Calculated properties

monoclinic HfO2 (P21/c), Mg on Hf's site next to Zr on Hf's site
functional: PBE0
association energy (positive = bound) for (Mg_Hf–Zr_Hf)^{×} formed from Mg_Hf^{×} + Zr_Hf^{×}: 0.03 eV
association energy (positive = bound) for (Mg_Hf–Zr_Hf)′′ formed from Mg_Hf′′ + Zr_Hf^{×}: 0.06 eV

beta-Ga2O3 (C2/m), complex formed by a C-on-O substitution and a Si-on-Ga substitution
functional: HSE
association energy (positive = bound) for n-type limit, EF = Ec: 0.90 eV
association energy (positive = bound) for neutral pair from neutral constituents: 1.02 eV

4H-SiC, complex formed by a Ga-on-Si substitution and a Ge-on-Si substitution
functional: HSE
association energy (positive = bound) for p-type limit, EF = Ev: -0.04 eV
association energy (positive = bound) for EF = Ev + Eg/2: -0.05 eV
association energy (positive = bound) for n-type limit, EF = Ec: -0.05 eV
association energy (positive = bound) for neutral pair from neutral constituents: -0.04 eV

β-Si3N4 (P63/m), Ge on Si's site next to Ge on Si's site
functional: PBE0
association energy (positive = bound) for (Ge_Si–Ge_Si)^{×} formed from Ge_Si^{×} + Ge_Si^{×}: -0.05 eV
association energy (positive = bound) for (Ge_Si–Ge_Si)′′ formed from Ge_Si′′ + Ge_Si^{×}: 0.11 eV

alpha-Al2O3, complex formed by a Si-on-Al substitution and an Al monovacancy
functional: HSE
remark: Si_Al–v_Al(-4) may not be converged; Si_Al–v_Al can rearrange into a lower defect; v_Al can rearrange into a lower defect
association energy (positive = bound) for (Si_Al–V_Al)′′′′ formed from Si_Al′ + V_Al′′′: -0.37 eV

HfZrO4 (Pc), Si on Hf's site next to Sr on Hf's site, an ordered alloy
functional: PBE0
association energy (positive = bound) for (Si_Hf–Sr_Hf)′′ formed from Si_Hf^{×} + Sr_Hf′′: 0.81 eV

α-quartz GeO2 (P3_121), complex formed by a Hf-on-Ge substitution and H in an interstitial position
functional: PBE0
association energy (positive = bound) for (Hf_Ge–H_i)^{•} formed from Hf_Ge^{×} + H_i^{•}: 0.26 eV

InGaZnO4 (P2/m), complex formed by an O monovacancy and H in an interstitial position, ordered alloy
functional: HSE
association energy (positive = bound) for (V_O–H_i)^{•} formed from V_O^{×} + H_i^{•}: 1.05 eV

2H-MoS2, complex formed by a N-on-S substitution and a Se-on-S substitution
functional: r²SCAN
remark: N_S–Se_S(-1) has its parts in two layers
association energy (positive = bound) for (N_S–Se_S)′ formed from N_S′ + Se_S^{×}: 0.03 eV

Si, complex formed by a lattice vacancy and Li in an interstitial position
functional: HSE
remark: the atom fills the vacancy
association energy (positive = bound) for (V_Si–Li_i)^{×} formed from V_Si′ + Li_i^{•}: 1.05 eV

wurtzite ZnO (P63mc), Cl on O's site next to Cl on O's site
functional: HSE
association energy (positive = bound) for (Cl_O–Cl_O)^{••} formed from Cl_O^{•} + Cl_O^{•}: -0.49 eV

α-SnO (P4/nmm), F on O's site next to In on Sn's site
functional: HSE
association energy (positive = bound) for (F_O–In_Sn)^{×} formed from F_O^{•} + In_Sn′: 0.37 eV

wurtzite GaN (P63mc), Li on Ga's site next to Sn on Ga's site
functional: r²SCAN
association energy (positive = bound) for (Li_Ga–Sn_Ga)^{•} formed from Li_Ga^{×} + Sn_Ga^{•}: 0.26 eV
association energy (positive = bound) for (Li_Ga–Sn_Ga)^{×} formed from Li_Ga′ + Sn_Ga^{•}: 0.64 eV
association energy (positive = bound) for (Li_Ga–Sn_Ga)′ formed from Li_Ga′′ + Sn_Ga^{•}: 0.98 eV

C (Fd-3m), complex formed by a lattice vacancy and H in an interstitial position
functional: HSE
remark: v_C–H_i(-3) may not be converged
association energy (positive = bound) for (V_C–H_i)′′′ formed from V_C′′ + H_i′: 5.03 eV

h-BN, complex formed by an Al-on-B substitution and a N monovacancy
functional: PBE0
remark: Al_B–v_N(-1) has rearranged away from the named sites
association energy (positive = bound) for (Al_B–V_N)′ formed from Al_B^{×} + V_N′: 3.42 eV

InP, complex formed by a Cd-on-In substitution and a Se-on-P substitution
functional: HSE
association energy (positive = bound) for p-type limit, EF = Ev: 0.50 eV
association energy (positive = bound) for EF = Ev + Eg/2: 0.50 eV
association energy (positive = bound) for n-type limit, EF = Ec: 0.50 eV
association energy (positive = bound) for neutral pair from neutral constituents: 1.85 eV

Si2N2O (Cmc21), vacancy of N next to a vacancy of Si
functional: r²SCAN
remark: v_N–v_Si(-1) can rearrange into a lower defect; v_N–v_Si can rearrange into a lower defect; v_N can rearrange into a lower defect; the host may rearrange around v_Si(-2); v_Si can rearrange into a lower defect
association energy (positive = bound) for (V_N–V_Si)′ formed from V_N^{•} + V_Si′′: 5.06 eV

cubic Sc2O3, complex formed by a Mg-on-Sc substitution and a Sc monovacancy
functional: PBE0
remark: the host may rearrange around v_Sc(+1)
association energy (positive = bound) for (Mg_Sc–V_Sc)^{×} formed from Mg_Sc′ + V_Sc^{•}: 0.82 eV

quartz (SiO2) (P3_221), complex formed by a Hf-on-Si substitution and Cu in an interstitial position
functional: PBE0
remark: the host may rearrange around Hf_Si–Cu_i(-1); the host may rearrange around Cu_i(-1)
association energy (positive = bound) for (Hf_Si–Cu_i)′ formed from Hf_Si^{×} + Cu_i′: 1.01 eV

hexagonal La2O3 (P-3m1), Hf on La's site next to N on O's site
functional: HSE
remark: the host may rearrange around Hf_La–N_O(+6); Hf_La–N_O(+6) may not be converged; the host may rearrange around N_O(+5); N_O(+5) may not be converged
association energy (positive = bound) for (Hf_La–N_O)^{••••••} formed from Hf_La^{•} + N_O^{•••••}: 0.49 eV

AlN, complex formed by a Si-on-Al substitution and a Zn-on-Al substitution
functional: PBE0
association energy (positive = bound) for (Si_Al–Zn_Al)^{•} formed from Si_Al^{•} + Zn_Al^{×}: 0.17 eV
association energy (positive = bound) for (Si_Al–Zn_Al)^{×} formed from Si_Al^{•} + Zn_Al′: 0.65 eV

rutile SnO2 (P42/mnm), N on O's site next to Sb on Sn's site
functional: HSE
remark: N_O–Sb_Sn(+6) may not be converged; the host may rearrange around N_O–Sb_Sn(+6); N_O(+5) can rearrange into a lower defect; N_O(+5) may not be converged; the host may rearrange around N_O(+5)
association energy (positive = bound) for p-type limit, EF = Ev: -0.68 eV

Ge, complex formed by substitutional As and substitutional N
functional: HSE
association energy (positive = bound) for (As_Ge–N_Ge)^{×} formed from As_Ge^{•} + N_Ge′: 1.17 eV

monoclinic ZrO2 (P2_1/c), complex formed by an Al-on-Zr substitution and a Mg-on-Zr substitution
functional: HSE
remark: the host may rearrange around Al_Zr–Mg_Zr(0)
association energy (positive = bound) for neutral pair from neutral constituents: 1.18 eV

AlAs, complex formed by a Te-on-As substitution and H in an interstitial position
functional: HSE
remark: Te_As–H_i(+2) is lower with its parts further apart
association energy (positive = bound) for (Te_As–H_i)^{••} formed from Te_As^{•} + H_i^{•}: -0.47 eV

cubic CaF2, complex formed by an O-on-F substitution and a Ca monovacancy
functional: HSE
remark: O_F–v_Ca can rearrange into a lower defect; the host may rearrange around O_F(+2); the host may rearrange around v_Ca(+1); a lower state of v_Ca(+1) may be missing
association energy (positive = bound) for Fermi level at the host's own trapped hole's level: 2.13 eV

ZrSiO4 (I4_1/amd), complex formed by an Al-on-Si substitution and a N-on-O substitution
functional: r²SCAN
remark: the host may rearrange around N_O(+4)
association energy (positive = bound) for (Al_Si–N_O)^{•••} formed from Al_Si′ + N_O^{••••}: 3.97 eV

CdTe, complex formed by an Ag-on-Cd substitution and a Te monovacancy
functional: HSE
association energy (positive = bound) for p-type limit, EF = Ev: 0.66 eV
association energy (positive = bound) for EF = Ev + Eg/2: 0.82 eV
association energy (positive = bound) for n-type limit, EF = Ec: 0.35 eV
association energy (positive = bound) for neutral pair from neutral constituents: 1.41 eV

cubic Y2O3 (Ia-3), oxygen–yttrium divacancy
functional: PBE0
association energy (positive = bound) for (V_O–V_Y)′ formed from V_O^{••} + V_Y′′′: 2.84 eV
association energy (positive = bound) for (V_O–V_Y)′′ formed from V_O^{•} + V_Y′′′: 1.53 eV
association energy (positive = bound) for (V_O–V_Y)′′′ formed from V_O^{×} + V_Y′′′: 0.29 eV

GaP, complex formed by a Zn-on-Ga substitution and a Ga monovacancy
functional: HSE
remark: Zn_Ga–v_Ga(0) can rearrange into a lower defect; the host may rearrange around Zn_Ga–v_Ga(0); Zn_Ga–v_Ga can rearrange into a lower defect; v_Ga can rearrange into a lower defect
association energy (positive = bound) for (Zn_Ga–V_Ga)^{×} formed from Zn_Ga′ + V_Ga^{×} + h⁺: 0.78 eV

anatase (TiO2), complex formed by a Mg-on-Ti substitution and a N-on-O substitution
functional: r²SCAN
association energy (positive = bound) for (Mg_Ti–N_O)^{••} formed from Mg_Ti′′ + N_O^{••••}: 0.97 eV
association energy (positive = bound) for (Mg_Ti–N_O)^{×} formed from Mg_Ti′′ + N_O^{••}: 0.58 eV
association energy (positive = bound) for (Mg_Ti–N_O)′′′ formed from Mg_Ti′′ + N_O′: -0.54 eV